First-principles data

| Compound | Symmetry | Case | Functional | Enthalpy of solution of P substituting for C [eV] | Heat of solution of phosphorus on the carbon sublattice at the solubility limit [eV] | Volume change per P atom substituting for C [Å³] |
|---|---|---|---|---|---|---|
| Ti3AlC2 | P63/mmc | dilute P solute | r²SCAN | -0.83 | 1.79 | 10.4 |